First-principles data

With r²SCAN+rVV10, we obtain for ZrRu(110) deposited on MnPt(110) a work of separation of 4.17 J/m^2, a shortest distance across the interface of 2.69 Å and a junction contact potential of -0.25 eV.
With r²SCAN + spin-orbit coupling, we obtain for Dy3AlC [Pm-3m] (remark: The undoped crystal's own electrons and holes change the coefficient by 10 μV/K or more up to 10²⁰ per cm³ at 300 K, up to 10²¹ at 600 K and up to 10²¹ at 900 K, and the second set's often at heavier doping and lower temperature too. Those values, of which some even have their sign reversed, hang on the overlap, and on giving electrons and holes the same relaxation time. r2SCAN can close a real gap. In the DFT code and without spin-orbit coupling, HSE06 gives these bands no gap) a thermopower S (undoped, T = 300 K) of -30 μV/K, a thermopower S (undoped, T = 600 K) of -21 μV/K and a thermopower S (undoped, T = 900 K) of -18 μV/K.
Calculations on LiNdO2 [P21/c] with r²SCAN+rVV10 yield a formation energy per atom of -3.06 eV atom⁻¹.
With PET-MAD-S 1.6 (machine-learned potential), we obtain for Zr2PdBi3 [P-4m2] a softest optical mode frequency at q = 0 (negative if unstable) of 40.42 cm^-1.
Calculations on the (101) surface of TbRhGe [Pnma] with r2SCAN yield a vacuum work function of 2.96 eV.
Calculations on SnO(SO4) [C2/c] with r2SCAN yield an elastic stiffness constant C46 of -0.9 GPa.
Calculations on HgAs [R-3m] with r²SCAN+rVV10 yield an electric field gradient (EFG) Vzz at arsenic nuclei of -7.06 ×10²¹ V/m², a η of the EFG at As of 0.00, a modulus of the arsenic nuclear quadrupole coupling e²Qq/h of 53.1 MHz and an As NQR frequency ν_NQR (highest line) of 26.6 MHz.
Calculations on TaS4 [C2/c] (at a temperature of 600 K) with r²SCAN+rVV10 yield a single-grain lattice thermal conductivity κl (a axis, 100 nm grain) of 4.7 W/(m K), a single-grain lattice thermal conductivity κl (b axis, 100 nm grain) of 0.48 W/(m K) and a grain-interior phonon thermal conductivity parallel to c at 100 nm grain size of 0.56 W/(m K).